Compound & Space group & Functional & Result \\
\hline
Ce$_{6}$AmO$_{12}$ & R$\bar{3}$, rhombohedral & r²SCAN+U & unit-cell volume (hexagonal axes) 884.6 Å³; number of formula units Z 3 \\
CsYGeI6 & P312 & r²SCAN+rVV10 & unit-cell volume (Z = 1) 435.7 Å³ \\
BiSc$_{3}$Te$_{2}$ & Immm, orthorhombic & r²SCAN+rVV10 & unit-cell volume 308.3 Å³; number of atoms in the cell 12; volume per atom 25.69 Å³ \\
ReGa$_{2}$Ge & P4$_{2}$/mnm, tetragonal & DFT-r2SCAN & unit-cell volume 293.4 Å³; number of formula units Z 4 \\
SrSb$_{2}$O$_{6}$ & C2/m, monoclinic & DFT-PBEsol & unit-cell volume (Z = 2) 272.0 Å³ \\
CuAu-ordered InGaP2 & P-4m2 & DFT-PBEsol & unit-cell volume 90.69 Å³; number of formula units Z 1 \\
YTiPt & P4/nmm, tetragonal & PET-OMat-S (machine-learned potential) & unit-cell volume 130.7 Å³; number of formula units Z 2 \\
tetragonal KRb3Pt2H4 & P-4m2 & DFT (LDA) & unit-cell volume 233.3 Å³; number of formula units Z 1 \\
hexagonal MgCuO2 & P-6m2 & AM05 & unit-cell volume 43.40 Å³; number of atoms in the cell 4; volume per atom 10.85 Å³ \\
Sn$_{3}$Hf$_{3}$S$_{6}$Te$_{4}$Se$_{2}$ & P3, trigonal & PBE+D3(BJ) & unit-cell volume 459.0 Å³; number of formula units Z 1; volume per atom 25.50 Å³ \\
TiTaNbAl$_{9}$ & Fmm2, orthorhombic & MACE-MPA-0 (machine-learned potential) & unit-cell volume 739.6 Å³; number of atoms in the cell 48 \\
Sn4AsIBr4 & Cm & PET-OMat-S (machine-learned potential) & unit-cell volume 726.7 Å³; number of formula units Z 2; volume per atom 36.33 Å³ \\